Sr3MgO4 (space group #221) by DFT (PBEsol) (remark: doubtful: the cell and its end members may not have kept one structure) → ΔH_mix relative to SrO (Fm-3m) and MgO (Fm-3m) 219.6 meV/atom
CuVBr4 (space group P-42c) by r2SCAN meta-GGA → theoretical density 3.73 g/cm³, formation energy ΔE_cp relative to the most competing phases 57 meV/atom, cohesion energy 3.16 eV per atom
TlInF6 (space group #148) by r2SCAN, averaged at 300 K → average effective mass of holes 4.74 m_0
ordered Sn0.5Ge0.5 (space group #216), +3% (001) biaxial strain by GFN1-xTB (tight binding) → E_strain 10.59 meV/atom, mean biaxial stress (tension positive) 1.966 GPa